Calculated properties

At the r²SCAN level, tetragonal BeZnSn2As4 (space group No. 121) shows an electronic dielectric constant of 12.7, an ionic permittivity of 1.92, a refractive index n of 3.56, a birefringence δ of 0.033, a R (below Eg) of 0.315 and an electronic contribution to the polarizability of 36.1 Å³ per formula unit.

According to r²SCAN, BaHfV2O8 (space group P-3m1) has an electronic dielectric constant of 3.62, an ionic permittivity of 14.1, a refractive index n of 1.90, a birefringence δ of 0.073, a R (below Eg) of 0.097 and an electronic contribution to the polarizability of 22.1 Å³ per formula unit.

At the r²SCAN level, tetragonal RhVO4 (space group No. 109) (remark: has imaginary modes) shows an electronic dielectric constant of 15.6, a refractive index n of 3.95, a birefringence δ of 0.241, a R (below Eg) of 0.355, an electronic contribution to the polarizability of 12.0 Å³ per formula unit and a highest polar longitudinal optical phonon frequency of 811 cm-1.

At the r²SCAN and r²SCAN+rVV10 level, hexagonal CsPrS2 (space group No. 194) shows an electronic dielectric constant of 4.66, an ionic permittivity of 7.52, a refractive index n of 2.16, a birefringence δ of 0.169, a R (below Eg) of 0.135 and an electronic contribution to the polarizability of 16.4 Å³ per formula unit.

According to r²SCAN+U and HSE06, monoclinic Sm2MnTiO6 (space group No. 14) has an electronic dielectric constant of 4.71, an ionic permittivity of 22.4, a refractive index n of 2.17, a birefringence δ of 0.051, a R (below Eg) of 0.136 and an electronic contribution to the polarizability of 16.1 Å³ per formula unit.

At the HSEsol level, monoclinic BaYTiN3 (space group No. 15) shows an electronic dielectric constant of 7.16, a lowest zone-center optical phonon frequency of 64 cm-1 and a maximum phonon frequency ω_max at Γ (with NAC) of 835 cm-1.

According to r²SCAN, La2Y5Ac4ScO18 (space group P21/c) has an electronic dielectric constant of 4.23, a lowest zone-center optical phonon frequency of 47 cm-1, a maximum phonon frequency ω_max at Γ (with NAC) of 622 cm-1 and a mean polar phonon frequency of 86 cm-1.

According to HSE, monoclinic C16H6O8Pb2 (space group No. 12) has an electronic dielectric constant of 3.60, a refractive index n of 1.90, a birefringence δ of 0.444, a R (below Eg) of 0.096 and an electronic contribution to the polarizability of 38.5 Å³ per formula unit.

According to PBEsol+U, monoclinic Eu2GeSe4 (space group No. 4) has an electronic dielectric constant of 7.07, an ionic permittivity of 6.14, a refractive index n of 2.66, a birefringence δ of 0.055, a R (below Eg) of 0.206 and an electronic contribution to the polarizability of 30.5 Å³ per formula unit.

According to HSE, YFeF6 (space group Fm-3m) has an electronic dielectric constant of 2.04, a refractive index n of 1.43, a birefringence δ of 0.000, a R (below Eg) of 0.031 and an electronic contribution to the polarizability of 8.54 Å³ per formula unit.

At the HSE level, LaV(PO4)2 (space group C2) shows an electronic dielectric constant of 3.15, a refractive index n of 1.77, a birefringence δ of 0.062, a R (below Eg) of 0.078 and an electronic contribution to the polarizability of 15.1 Å³ per formula unit.

According to HSE, rhombohedral Ge4Te3Se (space group No. 160) has an electronic dielectric constant of 30.8, a refractive index n of 5.55, a birefringence δ of 0.518, a R (below Eg) of 0.482 and an electronic contribution to the polarizability of 45.8 Å³ per formula unit.

According to HSE, orthorhombic AuScSnS3 (space group No. 62) has an electronic dielectric constant of 10.1, a refractive index n of 3.17, a birefringence δ of 0.147, a R (below Eg) of 0.271 and an electronic contribution to the polarizability of 24.0 Å³ per formula unit.

According to HSE, weberite Sr2Sb2O7 has an electronic dielectric constant of 3.53, a refractive index n of 1.88, a birefringence δ of 0.015, a R (below Eg) of 0.093 and an electronic contribution to the polarizability of 16.4 Å³ per formula unit.

At the r²SCAN level, monoclinic AlNbO4 shows an electronic dielectric constant of 3.90, an ionic permittivity of 8.52, a refractive index n of 1.97, a birefringence δ of 0.120, a R (below Eg) of 0.107 and an electronic contribution to the polarizability of 8.28 Å³ per formula unit.

At the HSE level, rhombohedral Sr3CaCoO6 (space group No. 167) shows an electronic dielectric constant of 4.34, a refractive index n of 2.08, a birefringence δ of 0.053, a R (below Eg) of 0.124 and an electronic contribution to the polarizability of 18.9 Å³ per formula unit.

At the r²SCAN level, monoclinic CuNb3O8 (space group No. 14) shows an electronic dielectric constant of 8.60, an ionic permittivity of 32.4, a refractive index n of 2.93, a birefringence δ of 0.301, a R (below Eg) of 0.241 and an electronic contribution to the polarizability of 23.7 Å³ per formula unit.

At the r²SCAN level, rhombohedral K2SrBe2F8 (space group No. 166) (remark: has imaginary modes) shows an electronic dielectric constant of 2.02, a refractive index n of 1.42, a birefringence δ of 0.006, a R (below Eg) of 0.030, an electronic contribution to the polarizability of 10.3 Å³ per formula unit and a highest polar longitudinal optical phonon frequency of 907 cm-1.

Experiment gives TaN (phase not stated) a refractive index of 3.343 (film, at 632.8 nm). According to r²SCAN, tetragonal TaN (space group No. 109) has an electronic dielectric constant of 19.3, an ionic permittivity of 2.82, a refractive index n of 4.39, a birefringence δ of 0.251, a R (below Eg) of 0.396 and an electronic contribution to the polarizability of 4.42 Å³ per formula unit.

At the HSE level, Co3Sb4O6F6 (space group R3) shows an electronic dielectric constant of 3.41, a refractive index n of 1.85, a birefringence δ of 0.001, a R (below Eg) of 0.089 and an electronic contribution to the polarizability of 29.1 Å³ per formula unit.

At the r²SCAN level, orthorhombic GeBrF (space group No. 33) shows an electronic dielectric constant of 3.58, a lowest zone-center optical phonon frequency of 18 cm-1, a maximum phonon frequency ω_max at Γ (with NAC) of 479 cm-1 and a mean polar phonon frequency of 47 cm-1.

According to r²SCAN, orthorhombic BaZn2As2 has an electronic dielectric constant of 12.5, an ionic permittivity of 10.2, a refractive index n of 3.53, a birefringence δ of 0.074, a R (below Eg) of 0.312 and an electronic contribution to the polarizability of 21.9 Å³ per formula unit.

At the HSE level, orthorhombic C4H7ClN2Na2O4S (space group No. 74) shows an electronic dielectric constant of 2.70, a refractive index n of 1.64, a birefringence δ of 0.311, a R (below Eg) of 0.059 and an electronic contribution to the polarizability of 20.2 Å³ per formula unit.

According to r²SCAN, tetragonal Sr2Cu2TeSF2 (space group No. 99) has an electronic dielectric constant of 5.49, an ionic permittivity of 7.14, a refractive index n of 2.34, a birefringence δ of 0.402, a R (below Eg) of 0.161 and an electronic contribution to the polarizability of 21.5 Å³ per formula unit.